DFT results

compound & space group & method & result \\
\hline
LiScP2O7 & P2_1 & r2SCAN + SOC & valence-band spin splitting Δ_v 7 meV; magnitude of the conduction-band spin splitting 0.00 meV \\
ZnHfF6 & R-3 & r2SCAN + SOC & valence-band spin splitting Δ_v 0.00 meV; coefficient α of the SOC-induced valence-band spin splitting 0.00 eV Å; magnitude of the conduction-band spin splitting 0.00 meV; conduction band spin splitting parameter α_c 0.00 eV Å \\
Rb2SnW3O12 & C2 & r2SCAN + SOC & valence-band spin splitting Δ_v 3 meV; magnitude of the conduction-band spin splitting 180 meV \\
C10H14LiN5O3 & P-1 & r2SCAN + SOC & valence-band spin splitting Δ_v 0.00 meV; coefficient α of the SOC-induced valence-band spin splitting 0.00 eV Å; magnitude of the conduction-band spin splitting 0.00 meV; conduction band spin splitting parameter α_c 0.00 eV Å \\
RbH2PO2 & Pnma & r2SCAN + SOC & valence-band spin splitting Δ_v 0.00 meV; coefficient α of the SOC-induced valence-band spin splitting 0.00 eV Å; magnitude of the conduction-band spin splitting 0.00 meV; conduction band spin splitting parameter α_c 0.00 eV Å \\
RbK2TlI4 & P2/m & r2SCAN + SOC & valence-band spin splitting Δ_v 0.00 meV; coefficient α of the SOC-induced valence-band spin splitting 0.00 eV Å; magnitude of the conduction-band spin splitting 0.00 meV; conduction band spin splitting parameter α_c 0.00 eV Å \\
Ba3WO6 & P1 & r2SCAN + SOC & valence-band spin splitting Δ_v 0.00 meV; magnitude of the conduction-band spin splitting 0.00 meV; conduction band spin splitting parameter α_c 0.07 eV Å \\
C17H19IrOS & P-1 & r2SCAN + SOC & valence-band spin splitting Δ_v 0.00 meV; coefficient α of the SOC-induced valence-band spin splitting 0.00 eV Å; magnitude of the conduction-band spin splitting 0.00 meV; conduction band spin splitting parameter α_c 0.00 eV Å \\
orthorhombic CdTiO3 & Pnma & r2SCAN + SOC & valence-band spin splitting Δ_v 0.00 meV; coefficient α of the SOC-induced valence-band spin splitting 0.00 eV Å; magnitude of the conduction-band spin splitting 0.00 meV; conduction band spin splitting parameter α_c 0.00 eV Å \\
PbSiSe3 & C2/m & r2SCAN + SOC & valence-band spin splitting Δ_v 0.00 meV; coefficient α of the SOC-induced valence-band spin splitting 0.00 eV Å; magnitude of the conduction-band spin splitting 0.00 meV; conduction band spin splitting parameter α_c 0.00 eV Å \\
Cs3HgCl5 & Pnma & r2SCAN + SOC & valence-band spin splitting Δ_v 0.00 meV; coefficient α of the SOC-induced valence-band spin splitting 0.00 eV Å; magnitude of the conduction-band spin splitting 0.00 meV; conduction band spin splitting parameter α_c 0.00 eV Å \\
CdC4O4·2H2O & P21/c & r2SCAN + SOC & valence-band spin splitting Δ_v 0.00 meV; coefficient α of the SOC-induced valence-band spin splitting 0.00 eV Å; magnitude of the conduction-band spin splitting 0.00 meV; conduction band spin splitting parameter α_c 0.00 eV Å \\